Calculated properties

At the BEEF-vdW level, Ti2N [P-3m1] shows a unit-cell volume of 37.39 Å³, a number of atoms in the cell of 3 and a volume per atom of 12.46 Å³.